Computed values

Formula, Symmetry, Theory, Remark, Magnetic moment per formula unit [μB]
Gd₃Ag₃Si₂Ge, P6̄2m, GGA-PBEsol, other calculations of this phase find no net moment, 21.11
Ba2BiInSe5, Cmc21, r2SCAN+rVV10, -, 0.00
RbBiGeS₄, P2₁/c, r2SCAN+rVV10, -, 0.00
Ca₅Sn₂As₆, Pbam, r2SCAN+rVV10, -, 0.00
BaMgHgSb₂, P3m1, HSE06+D3, -, 0.00
HfNi, Fd-3m, r²SCAN, -, 0.00
FeTaO₄, Cmmm, GGA-PBEsol, not the ground state, 4.91
Ca₃Cr₂O₇, Cmc2₁, r²SCAN, -, 0.00